First-principles data

Task: estimate the r2SCAN+U result for A-site-ordered perovskite YCu₃Fe₄O₁₂ (remark: without LO-TO splitting).
Answer: highest optical phonon frequency at Γ 609 cm-1

Q: What does SOGGA give for V₅Ga (Cmmm)?
A: The DOS within ~0.2 eV of EF is 1.024 states/eV per atom.

Task: estimate the r2SCAN+rVV10 shifted to the HSE06 gap result for EuInI₃ (Cmcm).
Answer: long-wavelength limit of the optical refractive index n∞ 2.07, high-frequency dielectric constant 4.30, index of refraction at 589 nm 2.16, birefringence Δn at long wavelengths 0.061, Δn at 589 nm 0.079 and constringence 15

Q: What does r2SCAN+rVV10 give for C₁₄H₁₈Cl₂N₂O₂ (P1̄)?
A: The average Bader volume per C atom is 8.4 Å³, the average Bader volume per H atom is 5.7 Å³, the average Bader volume per O atom is 17.2 Å³, the average Bader volume per N atom is 13.6 Å³ and the average Bader volume per Cl atom is 30.1 Å³.